First-principles data

Calculations on a Si0.1875Ge0.8125/Si0.3125Ge0.6875 heterostructure grown on Ge0.9375Sn0.0625(001) with HSE06 + spin-orbit coupling yield an electron barrier from the first layer into the second of -0.139 eV, a hole barrier from the first layer into the second of 0.064 eV, a calculated first layer's gap of 0.667 eV and a calculated second layer's gap of 0.593 eV.

With HSE06 + spin-orbit coupling, we obtain for an Al0.375Ga0.625N/GaN heterostructure grown on GaN(0001) an electron barrier from the first layer into the second of -0.422 eV, a calculated first layer's gap of 3.881 eV and a calculated second layer's gap of 3.223 eV.

Calculations on La0.5Bi0.5Al0.25Sc0.75O3/BiAl0.25Sc0.75O3 on Sr0.5Pb0.5TiO3(001) with a dielectric-dependent hybrid + spin-orbit coupling (remark: this method failed a lab check: barrier for electrons) yield an electron barrier from the first layer into the second of -0.159 eV.

With HSE06 + spin-orbit coupling, we obtain for a GaAs/GaAs0.75Sb0.25 heterostructure grown on GaAs0.75Sb0.25(001) an electron barrier from the first layer into the second of 0.0294 eV, a hole barrier from the first layer into the second of -0.178 eV, a calculated first layer's gap of 1.01 eV and a calculated second layer's gap of 0.863 eV.